We ran PBEsol on Hf2GaRbO6 in P4/mmm ((110) plane strained biaxially by +4.5%, remaining dimensions unchanged) (remark: doubtful) and found that its hole effective mass m_h* harmonically averaged over directions is 1.974 m0.
When V6RhNi in Pm-3 is calculated with PBEsol, the density of states within about 0.2 eV of the Fermi energy is 1.013 states/eV per atom, the polycrystalline shear modulus in the Voigt-Reuss-Hill approximation is 106.6 GPa, the VRH Young's modulus is 276.5 GPa, the c11 is 411.3 GPa, the c12 is 134.7 GPa and the c44 is 89.47 GPa.
When Ru5VNb2B2 in P4/mbm is calculated with r2SCAN, the niobium 4d density of states at the Fermi energy per eV per niobium atom is 0.42, the vanadium 3d density of states at the Fermi energy per eV per vanadium atom is 0.37, the ruthenium 4d density of states at the Fermi energy per eV per ruthenium atom is 0.17 and the boron 2p density of states at the Fermi energy per eV per boron atom is 0.030.
When AgSn4P6O24 in P-1 is calculated with r2SCAN, the zz component of the Ag electric-field-gradient tensor in its principal axis system is 13.2 ×10²¹ V/m² and the η_Q(Ag) is 0.97.
We ran r2SCAN+rVV10 on Ag2Ba5N in Fmmm and found that its zz component of the Ag electric-field-gradient tensor in its principal axis system is 10.7 ×10²¹ V/m², its η_Q(Ag) is 0.99, its zz component of the N electric-field-gradient tensor in its principal axis system is 0.30 ×10²¹ V/m², its η_Q(N) is 0.86, its magnitude of the N quadrupole coupling constant is 0.147 MHz and its highest zero-field quadrupole resonance frequency of the N nuclei is 0.142 MHz.
When CoYCsSe3 in Cmcm is calculated with r2SCAN+rVV10, the zz component of the Cs electric-field-gradient tensor in its principal axis system is 5.73 ×10²¹ V/m², the η_Q(Cs) is 0.67, the magnitude of the Cs quadrupole coupling constant is 0.475 MHz, the highest zero-field quadrupole resonance frequency of the Cs nuclei is 0.097 MHz, the zz component of the Y electric-field-gradient tensor in its principal axis system is 3.10 ×10²¹ V/m² and the η_Q(Y) is 0.18.
When CuCe2KS5 in I4/mcm is calculated with r2SCAN, the effective mass of holes in the a–b plane is 1.0 m0 and the hole effective mass along [001] is 1.1 m0.
When ZnCuNiMg in F-43m is calculated with PBEsol, the lowest zone-center optical phonon frequency (negative if imaginary) is 137.7 cm-1.
We ran r2SCAN on Ru2LaC2 in Fddd and found that its ω_p is 3.42 eV, its Fermi-surface rms average of v_F is 3.56 ×10⁵ m/s, its product of resistivity and mean free path is 16.7 ×10⁻¹⁶ Ω m², its min. plasma freq. is 2.62 eV, its Drude plasma energy (maximum over directions) is 4.15 eV and its ρλ product along the best axis is 11.8 ×10⁻¹⁶ Ω m².
We ran r2SCAN on ZrSc4O in C2/c (remark: the crystal is unstable) and found that its energy released on reaction with solid magnesium is 0.34 eV per Mg atom.
When FeCo2 in Cmcm is calculated with r2SCAN+SOC, the MAE is 0.025 meV per magnetic atom, the anisotropy field is 0.39 T, the hardness parameter κ is 0.29, the theoretical maximum energy product is 589 kJ/m³ and the μ₀M_spin is 2.30 T.
When ordered Na0.5Li0.5SrH3 in Fm-3m is calculated with r2SCAN, the VB1–VB2 splitting is 1.83 eV.
We ran PBEsol with the coupling to phonons on Pd6NiSe4 in P21212 and found that its γ is 16.36 mJ/(mol K²).
When Al2PN(010) in Cm (10.4 Å thick layer) is calculated with r2SCAN, the ⟨d_NN⟩ is 1.974 Å, the slab thickness d between the centres of the outermost atoms is 9.781 Å and the shortest nearest-neighbor distance is 1.789 Å.
We ran r2SCAN+U on CrTi5P6O24 in P1 and found that its C44 is 59.8 GPa, its C55 is 51.3 GPa, its C66 is 55.4 GPa, its C14 is 2.6 GPa, its C15 is -3.6 GPa and its C16 is -5.7 GPa.
We ran LDA on SnCdCu2S2Te2 in Fmm2 (remark: without LO-TO splitting) and found that its top zone-centre optical mode is 288 cm-1.
We ran r2SCAN+SOC on C12H12Br4O2 in C2/c and found that its valence-band spin splitting Δ_v is 0.00 meV, its valence-band spin-splitting coefficient α is 0.00 eV Å, its spin splitting of the conduction band is 0.00 meV and its coefficient α of the linear-in-k spin splitting in the conduction band is 0.00 eV Å.
When free carriers (electrons) in germanium diselenide (GeSe2) in Fdd2 is calculated with r2SCAN+SOC, the 300 K Seebeck coefficient when doped to 1e+18 carriers per cubic centimeter is -600 μV K⁻¹, the 300 K Seebeck coefficient when doped to 1e+19 carriers per cubic centimeter is -402 μV K⁻¹, the 300 K Seebeck coefficient when doped to 1e+20 carriers per cubic centimeter is -204 μV K⁻¹ and the 300 K Seebeck coefficient when doped to 1e+21 carriers per cubic centimeter is -33 μV K⁻¹.
We ran PET-MAD-S 1.6 (machine-learned potential) on SrCaPt2Mg in Imm2 and found that its lowest zone-center optical phonon frequency (negative if imaginary) is 79.33 cm-1.
We ran r2SCAN+rVV10 on Ta2WSeS5 in Cm and found that its exfoliation energy (E_exf) is 23.6 meV/Å², its E_exfol/atom is 74 meV per atom, its Fermi-level DOS of the isolated layer is 0.52 per eV per atom, its ΔV_vac across the monolayer is 0.13 eV and its layer thickness between outermost atomic planes is 3.27 Å.
When Zr2NbBi in P4/mmm is calculated with r2SCAN, the zz component of the Zr electric-field-gradient tensor in its principal axis system is -1.60 ×10²¹ V/m², the η_Q(Zr) is 0.00, the magnitude of the Zr quadrupole coupling constant is 6.82 MHz, the highest zero-field quadrupole resonance frequency of the Zr nuclei is 2.05 MHz, the zz component of the Nb electric-field-gradient tensor in its principal axis system is 12.0 ×10²¹ V/m² and the η_Q(Nb) is 0.00.
We ran HSE06+SOC on molybdenum ditelluride (MoTe2) in P-6m2 and found that its thermopower of the undoped material at 600 K assuming DOS-proportional scattering is 102 μV K⁻¹ and its thermopower of the undoped material at 900 K assuming DOS-proportional scattering is 45 μV K⁻¹.
When RbAsS3 in Immm (cell parameters taken from CsAsS3) is calculated with HSE06, the ⟨d_NN⟩ is 2.452 Å and the mean bond length between the Rb site and its 18 nearest neighbours is 4.155 Å.
When Sc2CuAgTe4 in P3m1 (temperature: 900, bands: hse06, carriers: electrons, doping: 19) is calculated with perturbation theory (r2SCAN), the AMSET input high-frequency relative permittivity is 11.6.
When WSi2C3 in Imm2 is calculated with PBEsol, the calculated band gap is 0.00 eV.
We ran r2SCAN on Ga2PdNi5 in Pbam and found that its n(Ni 3d) per atom summed over filled states is 8.8, its band center ε_3d − E_F of occupied Ni states is -1.86 eV, its n(Pd 4d) per atom summed over filled states is 9.3, its band center ε_4d − E_F of occupied Pd states is -3.74 eV, its n(Ga 4s) per atom summed over filled states is 1.3 and its band center ε_4s − E_F of occupied Ga states is -7.28 eV.
We ran r2SCAN on AgPt3Ni2 in P4/mmm and found that its colour parameter L* is 85, its color coordinate a* is 0.00, its CIELAB b* (+ yellow, − blue) is 2 and its C* (CIELAB color) is 2.
When magnesium zirconate (MgZrO3) in R-3 is calculated with r2SCAN+rVV10, the ρ_calc is 4.72 g/cm^3, the decomposition energy (negative if stable) is 79 meV per atom and the cohesive energy of the solid is 6.68 eV atom⁻¹.
We ran PET-OMAD-S (machine-learned potential) on BaSnS2 in P21/m (remark: without LO-TO splitting) and found that its top zone-centre optical mode is 236 cm-1.
We ran r2SCAN on Co3SiGe3 in Cm and found that its ρ_calc is 7.474 g/cm^3, its ⟨d_NN⟩ is 2.338 Å, its unit-cell parameter a is 11.07 Å, its lattice constant b is 3.679 Å, its lattice parameter c is 4.722 Å and its β angle of the conventional unit cell is 102.4 °.
We ran r2SCAN+SOC on holes in TlTbTe2 in R-3m (remark: The undoped crystal's own electrons and holes change the coefficient by 10 μV/K or more up to 10¹⁸ per cm³ at 900 K, and the second set's often at heavier doping and lower temperature too. Those values hang on the gap, and on giving electrons and holes the same relaxation time. r2SCAN usually makes a gap too narrow. In the DFT code and without spin-orbit coupling, HSE06 gives these bands a gap of 0.94 eV) and found that its maximum PF/τ at 300 K is 1.8 ×10¹⁰ W/(m K² s), its maximum PF/τ at 600 K is 4.8 ×10¹⁰ W/(m K² s) and its maximum PF/τ at 900 K is 9.0 ×10¹⁰ W/(m K² s).
We ran MACE-MPA-0 (machine-learned potential) on AuNb4 in C2/m and found that its lowest zone-center optical phonon frequency (negative if imaginary) is 66.63 cm-1.